With DFT (r2SCAN), we obtain for Sr2Mo3As3 (P-6m2) a plasma frequency ω_p of 1.80 eV, a v_F,rms of 4.92 ×10⁵ m/s, a bulk resistivity × electron mean free path of 80.5 ×10⁻¹⁶ Ω m², a lowest Drude plasma frequency of 0.91 eV, a Drude plasma energy (maximum over directions) of 2.83 eV and a ρλ along the most favorable axis of 35.5 ×10⁻¹⁶ Ω m².

Calculations on Sc2ON (C2/c) with DFT (r2SCAN) yield a density of states at the Fermi level of 0.25 per eV per atom.

Calculations on Al3Sc(111) on MgWO4(010) (wolframite structure) with r2SCAN+rVV10 with HSE06 band edges yield an n-type Schottky barrier of 0.46 eV.

Calculations on cesium chromium trichloride (CsCrCl3) (C2/c) with r2SCAN+U+rVV10 yield an average electron effective mass of 6.10 m0.

Calculations on lutetium pyrosilicate (Lu2Si2O7) (C2/m) with r2SCAN with HSE06 band edges yield a Fermi-level limit for hole doping measured upward from the top of the valence band of 1.46 eV and an n-type doping limit below the CBM of 0.75 eV.

With DFT (r2SCAN), we obtain for cesium pentatitanate (Cs2Ti5O11) (C2/m) a shortest Ti–O bond length of 1.71 Å and a shortest Cs–O bond length of 2.93 Å.

Calculations on K5Pa3Te8 (R-3m) with r2SCAN+rVV10 yield an average volume of potassium atoms by Bader partitioning of 22.1 Å3, an average volume of protactinium atoms by Bader partitioning of 24.5 Å3 and an average volume of tellurium atoms by Bader partitioning of 51.6 Å3.

With r2SCAN+rVV10, we obtain for Ca6Br5Cl7 (Amm2) an average electron effective mass of 0.83 m0.

With hybrid DFT (HSE06), we obtain for the XPS Sr 3d5/2 signal of Ruddlesden-Popper strontium orthotitanate (I4/mmm) a binding energy below the valence band edge of 129.42 eV.

Calculations on holes in Ba3CaGe2 (Ibam) with HSE06+SOC yield a maximum S²σ/τ at 300 K for abs(S) ≥ 100 μV/K of 4.2 ×10¹⁰ W/(m K² s).

With r2SCAN+U, we obtain for Cu2Mg3(AsO4)3 (C2/c) an enthalpy of formation of -1.93 eV/atom.

With hybrid DFT (HSE06), we obtain for KLi3Pa2S6 (C2/m) a calculated minimum vertical gap between the valence and conduction bands of 2.05 eV.

Calculations on fluorine on the oxygen site in CdI2-type nickel dioxide (at the chemical potentials of the host's decomposition phases) with r2SCAN+rVV10 with HSE06 band edges (remark: further charges may be stable) yield a ΔE_f(q = +1) with the Fermi energy at the VBM of -0.34 eV and a ΔE_f(q = 0) with the Fermi energy at the VBM of 1.14 eV.

With DFT (PBEsol), we obtain for strontium iron tungstate (Sr2FeWO6) (Fm-3m) (ferromagnetic order) a calculated band gap E_g of 0.00 eV.

With Boltzmann equation in PET-OMat, on a structure that the potential relaxed and DFT didn't, we obtain for SrDyAuTe3 (Pnma) (temperature: 300) an average phonon linewidth-to-frequency ratio at 300 K from the Boltzmann transport equation with a machine-learned interatomic potential of 15.40 %.

With DFT (r2SCAN), we obtain for CaGa2Sb2O7 (R32) an energy above the hull (EAH) of 56 meV/atom, a cohesive energy of the solid of 4.72 eV/atom, a density ρ of 4.67 g cm⁻³ and a formation enthalpy with spin-orbit coupling of -1.988 eV/atom.